W3Ta4 in I4/mmm was studied in MACE-MPA-0 (machine-learned potential), where its cell volume equals 241.2 Å³ and its number of formula units Z equals 2.
Within GGA-PBEsol, Al8Mo3 in C2/m is found to have a unit cell volume of 326.5 Å³ and a number of atoms in the cell of 22.
Within B3LYP, Cr3C2 in Pnma is found to have a volume of the conventional unit cell of 189.0 Å³ and a number of atoms in the cell of 20.
Within SevenNet-0 (machine-learned potential), WHfN2 in P-6m2 is found to have a unit cell volume of 41.33 Å³ and a number of formula units Z of 1.